DFT results

At the r2SCAN+D3(BJ) level, an atomically thin sheet of ZrSnSe4 (space group Cmc21) (2 layers) shows a surface ionization energy of 5.09 eV.
According to MS1, a K2PdF4(1 1 0) slab (space group C2/m) (5.0 Å film) has a surface ionization energy of 4.31 eV.
According to HSE, the (0 0 1) surface plane of BiMnO(AsO4) (space group P-1) (outermost layer O, subsurface As, from the bulk band edges) has a surface ionization energy of 7.37 eV.
According to r2SCAN+rVV10, a SrAu2SnS4(0 1 0) slab (space group I222) (outermost layer AuS2, subsurface SrSn, from the bulk band edges) has a surface ionization energy of 5.27 eV.
At the r2SCAN+U+rVV10 level, a CrF5(0 1 0) slab (space group Pbcm) (outermost layer 2 F, subsurface F and Cr, from the bulk band edges) shows a surface ionization energy of 9.33 eV.
According to r²SCAN, a gamma-UO3(0 0 1) slab (space group I41/amd) has a surface ionization energy of 8.19 eV.
According to r2SCAN+rVV10, a Mg(NO3)2·2H2O(1 0 0) slab (space group P21/c) (outermost layer O, subsurface H, from the bulk band edges) has a surface ionization energy of 7.42 eV.
According to r²SCAN, the (20-1) surface of monoclinic Dy2O3 (space group C2/m) (remark: 4f levels left out) has a surface ionization energy of 6.45 eV.
At the r2SCAN+rVV10 level, the (010) surface of CsSnSe3 (space group P-1) (ending in Cs over Se, from the bulk band edges) shows a surface ionization energy of 4.68 eV.
At the r²SCAN level, a wurtz-kesterite Ag2FeSiS4(0 1 0) slab (outermost layer S, subsurface AgFeS, from the bulk band edges) shows a surface ionization energy of 5.51 eV.
According to r2SCAN+rVV10, an AgGaTeSe(0 1 0) slab (space group Cc) (outermost layer GaSe, subsurface AgTe, from the bulk band edges) has a surface ionization energy of 5.38 eV.
At the r2SCAN+U+rVV10 level, the (10-17) surface of CrBr3 (space group R-3) (ending in Br over Br, Br, Cr, Br and Cr, from the bulk band edges) shows a surface ionization energy of 7.35 eV.
According to HSE, a Cs2NaMnF6(0 0 1) slab (space group C2/m) (outermost layer half a layer of Na, subsurface Cs, from the bulk band edges) has a surface ionization energy of 5.50 eV.
In the lab, the (110) surface of GaAs (F-43m) shows a surface ionisation energy of 5.47 eV (single crystal, (110) face, cleaved surface, photoelectric yield spectra). According to r2SCAN+rVV10, a zinc-blende GaAs(1 1 0) slab has a surface ionization energy of 5.16 eV.
According to r²SCAN, the (20-1) surface of KFeS2 (space group C2/m) has a surface ionization energy of 4.62 eV.
According to r2SCAN+rVV10, the (001) surface of CrO2F2 (space group P21/c) (ending in F over O, from the bulk band edges) has a surface ionization energy of 9.20 eV.